DFT results

## AgPdO₂ (Pmmm, orthorhombic), -2% (001) biaxial strain
r2SCAN results
distance from Pd to its farthest first-shell neighbor: 2.001 Å
lattice strain Δd/d_0 of the (001) planes: 2.050 %